With r2SCAN, we obtain for orthorhombic Sc5Ru (Cmmm) a volume of the conventional unit cell of 256.8 Å³ and a number of atoms in the cell of 12.

With PET-OMat-S (machine-learned potential), we obtain for FeN (I4/mmm) a cell volume V of 32.84 Å³ and a number of formula units Z of 2.

With r2SCAN, we obtain for orthorhombic ZrMo (Imma) a unit cell volume of 150.8 Å³, a number of formula units Z of 4 and a volume per atom of 18.85 Å³.

With r²SCAN+rVV10, we obtain for trigonal SrNiTeO6 (P312) a unit cell volume of 117.3 Å³ and a number of atoms in the cell of 9.

With r2SCAN, we obtain for Ti5ZnSb3 (P63/mcm) a unit cell volume (18 atoms) of 318.2 Å³ and a volume per atom of 17.68 Å³.

Calculations on TaMnAl2 (P4/mmm) with HSEsol (remark: doubtful: it relaxed to a cell whose proportions differ from the given one's by over 8%) yield a volume of the conventional unit cell (4 atoms) of 61.53 Å³ and a volume per atom of 15.38 Å³.

With r2SCAN, we obtain for hexagonal NbCrSi (P-62m) a cell volume of 132.0 Å³, a number of formula units Z of 3 and a volume per atom of 14.67 Å³.

Calculations on LiMn2SbO6 (R3) with r²SCAN+U yield a volume of the conventional unit cell (hexagonal axes, 30 atoms) of 324.6 Å³.

Calculations on cubic NaCd2 (Fd-3m) with PBEsol yield a unit cell volume of 571.7 Å³, a number of formula units Z of 8 and a volume per atom of 23.82 Å³.

With r²SCAN+U, we obtain for monoclinic Mg2Nb2VO8 (C2/c) a cell volume of 581.4 Å³ and a number of atoms in the cell of 52.

Calculations on tetragonal LaFeSi3 (I4mm) with PBEsol yield a cell volume V (10 atoms) of 165.5 Å³ and a volume per atom of 16.55 Å³.

With r2SCAN, we obtain for tetragonal W3P (I-42m) a unit cell volume (32 atoms) of 466.5 Å³.

Calculations on cubic MgIn3 (Pm-3m) with PBEsol yield a unit cell volume of 95.38 Å³, a number of atoms in the cell of 4 and a volume per atom of 23.85 Å³.

Calculations on NiCuAl2 (P4/mmm) with PBEsol yield a unit cell volume (4 atoms) of 49.06 Å³.

With r2SCAN, we obtain for rhombohedral CsGaC2S6 (R-3) a volume of the unit cell (hexagonal axes) of 751.9 Å³ and a number of atoms in the cell of 30.

Calculations on trigonal K3As7 (P-3) with r²SCAN+rVV10 yield a volume of the conventional unit cell of 672.2 Å³ and a number of atoms in the cell of 20.

Calculations on filled skutterudite PrFe4P12 with vdW-DF3-opt2 yield a unit cell volume (Z = 2) of 474.6 Å³.

Calculations on rhombohedral ZnGaAsS (R3m) with PBEsol yield a volume of the unit cell (hexagonal axes, 12 atoms) of 252.2 Å³ and a volume per atom of 21.02 Å³.

With r²SCAN+U, we obtain for monoclinic AgMo2(PO4)3 (C2) a unit cell volume of 977.8 Å³ and a number of formula units Z of 4.

Calculations on C4H12F4O2Se2Sn2 (P-1) with r²SCAN+D3(BJ)-ATM yield a unit cell volume (Z = 1) of 308.4 Å³ and a volume per atom of 11.86 Å³.

Calculations on orthorhombic HfMoN2 (Pnma) with r2SCAN yield a volume of the conventional unit cell (Z = 4) of 173.4 Å³.

With r2SCAN, we obtain for cubic LiNiGa2 (Fm-3m) a unit cell volume of 199.0 Å³, a number of formula units Z of 4 and a volume per atom of 12.44 Å³.

Calculations on orthorhombic TeSe (Imma) with PBEsol yield a conventional cell volume (Z = 8) of 425.4 Å³.

Calculations on orthorhombic ordered Zr1.75Ti0.25Si (Amm2) with PBEsol yield a volume of the conventional unit cell (24 atoms) of 442.4 Å³.